DFT results

Within r2SCAN, Sr₃Pt₄In₂ in C2/m, #12 is found to have a reflectance at 450 nm of 42 %, a reflectance at 550 nm of 50 %, a reflectance at 633 nm of 53 % and a reflectance at 650 nm of 54 %.

Within r2SCAN, HfNiPtZn in I-4m2, #119 is found to have a reflectance at 450 nm of 53 %, a reflectance at 550 nm of 56 %, a reflectance at 633 nm of 55 % and a reflectance at 650 nm of 55 %.

Within r2SCAN, BaInGa₂ in Pnma, #62 is found to have a reflectance at 450 nm of 55 %, a reflectance at 550 nm of 57 %, a reflectance at 633 nm of 58 % and a reflectance at 650 nm of 58 %.

Ca₂Au₃Ga in Cm, #8 was studied in r2SCAN, where its reflectance at 450 nm equals 56 %, its reflectance at 550 nm equals 49 %, its reflectance at 633 nm equals 54 % and its reflectance at 650 nm equals 54 %.

HfFe in Pm-3m, #221 was studied in r2SCAN, where its reflectance at 450 nm equals 51 %, its reflectance at 550 nm equals 46 %, its reflectance at 633 nm equals 50 % and its reflectance at 650 nm equals 50 %.

Within r2SCAN, Ta₅NbMo₆ in Immm, #71 is found to have a reflectance at 450 nm of 50 %, a reflectance at 550 nm of 50 %, a reflectance at 633 nm of 54 % and a reflectance at 650 nm of 56 %.

Ti₆C₅ in C2/m, #12 was studied in r2SCAN, where its reflectance at 450 nm equals 45 %, its reflectance at 550 nm equals 48 %, its reflectance at 633 nm equals 47 % and its reflectance at 650 nm equals 47 %.

Within r2SCAN, Hf2TiCu in P4/mmm is found to have a reflectance at 450 nm of 51 %, a reflectance at 550 nm of 63 %, a reflectance at 633 nm of 66 % and a reflectance at 650 nm of 66 %.

Y2RhPdGa4 in Amm2 was studied in r2SCAN, where its reflectance at 450 nm equals 46 %, its reflectance at 550 nm equals 51 %, its reflectance at 633 nm equals 54 % and its reflectance at 650 nm equals 54 %.

Within r2SCAN, Mg₃TiPt₄ in P4/mmm, #123 is found to have a reflectance at 450 nm of 57 %, a reflectance at 550 nm of 59 %, a reflectance at 633 nm of 64 % and a reflectance at 650 nm of 65 %.

MgFe₃Rh₄ in R-3m, #166 was studied in r2SCAN, where its reflectance at 450 nm equals 62 %, its reflectance at 550 nm equals 60 %, its reflectance at 633 nm equals 59 % and its reflectance at 650 nm equals 60 %.

In₈SnBi₂ in Immm, #71 was studied in r2SCAN, where its reflectance at 450 nm equals 82 %, its reflectance at 550 nm equals 81 %, its reflectance at 633 nm equals 82 % and its reflectance at 650 nm equals 82 %.

Within r2SCAN, CaNi₆Ga₄ in P-6m2, #187 is found to have a reflectance at 450 nm of 49 %, a reflectance at 550 nm of 57 %, a reflectance at 633 nm of 59 % and a reflectance at 650 nm of 60 %.

Within r2SCAN, Sr₂CuAu₄Ge₃ in P-4m2, #115 is found to have a reflectance at 450 nm of 58 %, a reflectance at 550 nm of 55 %, a reflectance at 633 nm of 53 % and a reflectance at 650 nm of 53 %.

Within r2SCAN, Sc₃Cu₂Ga in P4/mmm, #123 is found to have a reflectance at 450 nm of 40 %, a reflectance at 550 nm of 46 %, a reflectance at 633 nm of 51 % and a reflectance at 650 nm of 50 %.

ScMgSb in P4/nmm, #129 was studied in r2SCAN, where its reflectance at 450 nm equals 41 %, its reflectance at 550 nm equals 47 %, its reflectance at 633 nm equals 42 % and its reflectance at 650 nm equals 41 %.